{"formula": "Tl2TcBr5Cl", "sg": "I4mm", "xc": "r2SCAN+rVV10", "formation energy relative to the convex hull [meV per atom]": 2, "crystal binding energy relative to isolated atoms [eV atom⁻¹]": 3.11, "ρ_calc [g/cc]": 5.98, "spin-orbit-corrected formation energy per atom [eV atom⁻¹]": -0.839}
{"formula": "BaCuCrS3", "sg": "P21/m", "xc": "r2SCAN meta-GGA", "formation energy relative to the convex hull [meV per atom]": 9, "crystal binding energy relative to isolated atoms [eV atom⁻¹]": 4.37, "ρ_calc [g/cc]": 4.71}
{"formula": "Hf2ON2", "sg": "P1", "xc": "r2SCAN meta-GGA", "formation energy relative to the convex hull [meV per atom]": 2, "crystal binding energy relative to isolated atoms [eV atom⁻¹]": 7.49, "ρ_calc [g/cc]": 10.49, "spin-orbit-corrected formation energy per atom [eV atom⁻¹]": -2.461}
{"formula": "Y2MgCo9", "sg": "R3m", "xc": "r2SCAN meta-GGA", "formation energy relative to the convex hull [meV per atom]": 19, "crystal binding energy relative to isolated atoms [eV atom⁻¹]": 4.45, "ρ_calc [g/cc]": 7.19}